{"compound": "MnPd3N", "space_group": "#221", "method": "r²SCAN", "formation energy [eV/atom]": 0.0}
{"compound": "Li2MnOS", "space_group": "#24", "method": "r²SCAN", "formation energy [eV/atom]": -1.5}